First-principles data

## Al$_3$MnZr$_2$ (space group No. 166)
r²SCAN results
energy above hull: 9 meV/atom
cohesive energy: 4.77 eV/atom
states at Fermi level: 0.72 per eV per atom
unenhanced Sommerfeld coefficient: 10.14 mJ/(mol K²)
density: 5.03 g/cm³

## HoAu2Si2 (space group I4/mmm)
r²SCAN results
remark: 4f levels left out
energy above hull: 14 meV/atom
states at Fermi level: 0.23 per eV per atom
unenhanced Sommerfeld coefficient: 2.65 mJ/(mol K²)
density: 11.23 g/cm³
formation energy with spin-orbit coupling: -0.578 eV/atom

## Pt$_4$MnMg$_3$ (space group No. 51)
r²SCAN results
energy above hull: 40 meV/atom
cohesive energy: 4.72 eV/atom
states at Fermi level: 0.21 per eV per atom
unenhanced Sommerfeld coefficient: 3.92 mJ/(mol K²)
density: 12.29 g/cm³
formation energy with spin-orbit coupling: -0.796 eV/atom

## CoNiSe$_6$ (space group No. 2)
r²SCAN results
energy above hull: 104 meV/atom
cohesive energy: 3.21 eV/atom
states at Fermi level: 0.11 per eV per atom
unenhanced Sommerfeld coefficient: 2.08 mJ/(mol K²)
density: 6.20 g/cm³

## Y2Fe2RhIr2B4 (space group Fmmm)
r²SCAN results
energy above hull: 90 meV/atom
cohesive energy: 6.22 eV/atom
states at Fermi level: 0.48 per eV per atom
unenhanced Sommerfeld coefficient: 12.5 mJ/(mol K²)
density: 9.75 g/cm³
formation energy with spin-orbit coupling: -0.579 eV/atom

## Eu2NiH6 (space group I4/mmm)
r²SCAN results
energy above hull: 0.0 meV/atom
cohesive energy: 3.14 eV/atom
states at Fermi level: 0.56 per eV per atom
unenhanced Sommerfeld coefficient: 11.88 mJ/(mol K²)
density: 6.84 g/cm³

## ZrSc$_3$Sb$_4$ (space group No. 65)
r2SCAN+rVV10 results
energy above hull: 18 meV/atom
cohesive energy: 4.76 eV/atom
states at Fermi level: 0.30 per eV per atom
unenhanced Sommerfeld coefficient: 5.76 mJ/(mol K²)
density: 5.94 g/cm³
formation energy with spin-orbit coupling: -1.040 eV/atom

## V$_8$Ta$_3$Ti (space group No. 156)
r²SCAN results
energy above hull: 29 meV/atom
cohesive energy: 5.57 eV/atom
states at Fermi level: 1.21 per eV per atom
unenhanced Sommerfeld coefficient: 34.1 mJ/(mol K²)
density: 9.31 g/cm³
formation energy with spin-orbit coupling: -0.081 eV/atom

## Al$_2$ZnCu$_9$ (space group No. 123)
r²SCAN results
energy above hull: 7 meV/atom
cohesive energy: 3.79 eV/atom
states at Fermi level: 0.31 per eV per atom
unenhanced Sommerfeld coefficient: 8.8 mJ/(mol K²)
density: 7.96 g/cm³

## Cr$_3$N$_2$ (space group No. 167)
r²SCAN results
energy above hull: 233 meV/atom
cohesive energy: 4.46 eV/atom
states at Fermi level: 0.36 per eV per atom
unenhanced Sommerfeld coefficient: 4.20 mJ/(mol K²)
density: 6.21 g/cm³

## Ga$_4$Ru$_5$Mo (space group No. 123)
r²SCAN results
energy above hull: 63 meV/atom
cohesive energy: 5.13 eV/atom
states at Fermi level: 0.78 per eV per atom
unenhanced Sommerfeld coefficient: 18.4 mJ/(mol K²)
density: 10.65 g/cm³

## PdCr2Ta4Se12 (space group C2/m)
r2SCAN+rVV10 results
energy above hull: 61 meV/atom
cohesive energy: 4.89 eV/atom
states at Fermi level: 0.25 per eV per atom
unenhanced Sommerfeld coefficient: 11.2 mJ/(mol K²)
density: 7.40 g/cm³
formation energy with spin-orbit coupling: -0.800 eV/atom